DFT results

r²SCAN run on Zn2TiMoN4 (Pm) finished: cell volume (Z = 2) = 170.6 Å³
GAM run on Pb₄SSe₂Te (No. 115) finished: cell volume (8 atoms) = 349.1 Å³
r2SCAN+rVV10 run on C₁₂H₈N₆ (No. 14) finished: cell volume = 483.1 Å³, number of atoms in the cell = 52, volume per atom = 9.290 Å³
r²SCAN run on Ag₃Ti (No. 139) finished: cell volume = 136.3 Å³, number of atoms in the cell = 8, volume per atom = 17.03 Å³